Crystal, Space group, Case, Functional, Result, expt.
C40 VSi2, "P6222, hexagonal", -, PBEsol+DMFT, linear specific heat coefficient γ 6.906 mJ/(mol K²), Sommerfeld coefficient = 6.06 mJ/(mol K²) (low-temperature specific heat)
CsNdHgSe3, Cmcm, -, r2SCAN+rVV10, heat capacity at constant volume (50 K) 81.0 J/(mol K); heat capacity at constant volume (100 K) 122.4 J/(mol K); heat capacity at constant volume (200 K) 141.6 J/(mol K); heat capacity at constant volume (298 K) 145.8 J/(mol K); heat capacity at constant volume (600 K) 148.8 J/(mol K); heat capacity at constant volume (1000 K) 149.4 J/(mol K), -
rhombohedral Ni2AuGe4, "R-3m, rhombohedral", -, DFT-r2SCAN, convex hull distance ΔE_hull 26 meV/atom; E_coh 4.16 eV atom⁻¹; DOS at the Fermi level 0.32 per eV per atom; γ_bare 5.32 mJ/(mol K²); density ρ 9.06 g/cm³; formation enthalpy with spin-orbit coupling -0.129 eV atom⁻¹, -
rhombohedral Co3NiSb12, "R-3, rhombohedral", -, DFT-r2SCAN, convex hull distance ΔE_hull 11 meV/atom; E_coh 3.22 eV atom⁻¹; DOS at the Fermi level 0.29 per eV per atom; γ_bare 10.9 mJ/(mol K²); density ρ 7.50 g/cm³; formation enthalpy with spin-orbit coupling -0.128 eV atom⁻¹, -
rhombohedral Ce2SI2, "R-3m, rhombohedral", -, r2SCAN+rVV10, convex hull distance ΔE_hull 0.0 meV/atom; E_coh 4.83 eV atom⁻¹; DOS at the Fermi level 0.39 per eV per atom; γ_bare 4.65 mJ/(mol K²); density ρ 5.70 g/cm³; formation enthalpy with spin-orbit coupling -1.881 eV atom⁻¹, -
stoichiometric CoGa3, -, -, DFT-r2SCAN, volume change on formation from the elements -10.4 %; formation enthalpy ΔHf -75.2 kJ/mol; energy relative to competing phases -39.6 kJ/mol; modulus of elasticity in tension 178 GPa; bulk modulus 114 GPa; modulus of rigidity 72 GPa, -
orthorhombic HfZr2Bi3, "Cmcm, orthorhombic", -, r2SCAN+rVV10, convex hull distance ΔE_hull 0.0 meV/atom; E_coh 4.83 eV atom⁻¹; DOS at the Fermi level 0.54 per eV per atom; γ_bare 7.56 mJ/(mol K²); density ρ 11.04 g/cm³; formation enthalpy with spin-orbit coupling -0.419 eV atom⁻¹, -
orthorhombic NiPt, "Pmma, orthorhombic", P = 9 GPa, PBEsol+DMFT, linear specific heat coefficient γ 15.312 mJ/(mol K²), "Pt0.5Ni0.5 (alloy, disordered fcc, Fm-3m) at ambient pressure: Sommerfeld coefficient = 12.81 mJ/(mol K²) (polycrystal, disordered, low-temperature specific heat)"
hexagonal Mg3RhAl3Si2(10-10) surface, "P-62m, hexagonal", 5.8 Å thick film, PBEsol+DMFT, linear specific heat coefficient γ 11.718 mJ/(mol K²), -
monoclinic Ti2V4Zn3N3, "C2/c, monoclinic", -, DFT-r2SCAN, convex hull distance ΔE_hull 75 meV/atom; E_coh 4.83 eV atom⁻¹; DOS at the Fermi level 0.52 per eV per atom; γ_bare 14.8 mJ/(mol K²); density ρ 6.29 g/cm³, -
orthorhombic TiIrZn2, "Pmmn, orthorhombic", -, DFT-r2SCAN, convex hull distance ΔE_hull 5 meV/atom; E_coh 4.22 eV atom⁻¹; DOS at the Fermi level 0.40 per eV per atom; γ_bare 3.80 mJ/(mol K²); density ρ 10.81 g/cm³; formation enthalpy with spin-orbit coupling -0.528 eV atom⁻¹, -
monoclinic KLiUSe3, "P21/m, monoclinic", -, r2SCAN+rVV10, convex hull distance ΔE_hull 22 meV/atom; E_coh 4.31 eV atom⁻¹; DOS at the Fermi level 0.43 per eV per atom; γ_bare 6.00 mJ/(mol K²); density ρ 5.11 g/cm³; formation enthalpy with spin-orbit coupling -1.538 eV atom⁻¹, -